Calculated properties

SnGa₂I₈ in C2/m
functional: r²SCAN+rVV10
cell volume (22 atoms): 957.7 Å³
volume per atom: 43.53 Å³